Simulation summary

Q: What does r2SCAN give for HfNbC₂ (I4₁/amd)?
A: The inverse absorption coefficient α⁻¹ at 30.4 nm from time-dependent density functional theory is 6.9 nm, the inverse absorption coefficient α⁻¹ at 58.4 nm from time-dependent density functional theory is 6.7 nm, the R(30.4 nm) from TDDFT is 3.13 % and the R(58.4 nm) from TDDFT is 32.7 %.

Q: What does r2SCAN give for NiAs-type aluminum phosphide?
A: The inverse absorption coefficient α⁻¹ at 30.4 nm from time-dependent density functional theory is 320.5 nm, the inverse absorption coefficient α⁻¹ at 58.4 nm from time-dependent density functional theory is 61.5 nm, the R(30.4 nm) from TDDFT is 0.27 % and the R(58.4 nm) from TDDFT is 11.8 %.